Crystal & Symmetry & Theory & Result \\
\hline
Nb2VMn5B2 & P4/mbm & DFT-r2SCAN & states at the Fermi level per eV per atom of its element (Nb 4d) 0.52; states at the Fermi level per eV per atom of its element (V 3d) 0.45; states at the Fermi level per eV per atom of its element (Mn 3d) 0.58; states at the Fermi level per eV per atom of its element (B 2p) 0.12 \\
LaVO4 & P21/c & DFT-r2SCAN & electron density of states mass 13 m_e; effective density of conduction states at 300 K 1.2e+21 per cm³; distance to the next conduction band 0.00 eV; hole mass 4.4 m_e; hole density of states mass 4.2 m_e; effective density of valence states at 300 K 2.2e+20 per cm³ \\